| compound | symmetry | theory | color coordinate L* | a* coordinate in CIELAB color space | CIELAB b* | C* |
|---|---|---|---|---|---|---|
| Pu₃CSb | Pm-3m, cubic | r²SCAN | 72 | 1 | 8 | 8 |